Computed values

crystal & space group & method & remark & result \\
\hline
Ti2Ag2CoCuAl2 & P-4m2 & HSE06 hybrid DFT & doubtful & unit cell volume 120.3 Å³; number of formula units Z 1 \\
Ba$_{3}$GeO$_{5}$ & I4/mcm & DFT (PBEsol) & - & unit cell volume 618.5 Å³; number of atoms in the cell 36; volume per atom 17.18 Å³ \\
Nd2Ga2Ge & Cmcm & r2SCAN meta-GGA & - & unit cell volume 469.2 Å³; number of formula units Z 4 \\
C$_{12}$H$_{12}$BiCl$_{3}$N$_{2}$ & P$\bar{1}$ & r2SCAN+rVV10 & - & unit cell volume 725.4 Å³; number of atoms in the cell 60 \\
HgCs$_{2}$Br & Cmcm & PET-MAD-S 1.6 (machine-learned potential) & - & unit cell volume (Z = 4) 813.2 Å³; volume per atom 50.83 Å³ \\
Ge$_{2}$Nb$_{2}$N$_{5}$ & P$\bar{3}$m1 & r2SCAN meta-GGA & - & unit cell volume 104.4 Å³; number of formula units Z 1 \\
Sc$_{4}$SiSb$_{2}$ & I4/mcm & DFT (PBE) & - & unit cell volume (Z = 4) 641.8 Å³; volume per atom 22.92 Å³ \\
MgPt$_{3}$ & Cmmm & HSEsol+SOC & - & unit cell volume (8 atoms) 118.3 Å³ \\
GaNiTeO$_{6}$ & P$\bar{3}$1c & r2SCAN+U & - & unit cell volume (Z = 2) 191.9 Å³ \\
CuPt$_{2}$W & Cmmm & r2SCAN meta-GGA & - & unit cell volume 114.9 Å³; number of atoms in the cell 8; volume per atom 14.37 Å³ \\
V$_{3}$Ta$_{4}$ & P6/mmm & HSE06 hybrid DFT & - & unit cell volume (Z = 1) 112.6 Å³; volume per atom 16.09 Å³ \\
Ta2Nb7 & C2/m & HSE12s & - & unit cell volume (18 atoms) 322.2 Å³; volume per atom 17.90 Å³ \\
NaLiGa2Te4 & I-4 & SevenNet-l3i5 (machine-learned potential) & - & unit cell volume (16 atoms) 531.7 Å³ \\
SnSiO4 & Pmn21 & MACE-MPA-0 (machine-learned potential) & - & unit cell volume 122.7 Å³; number of formula units Z 2 \\
FeCaSiO$_{4}$ & Pnma & PBE+U & - & unit cell volume 360.4 Å³; number of atoms in the cell 28 \\
AlW$_{4}$MgC$_{2}$ & P$\bar{6}$m2 & r2SCAN+SOC & - & unit cell volume 108.9 Å³; number of formula units Z 1 \\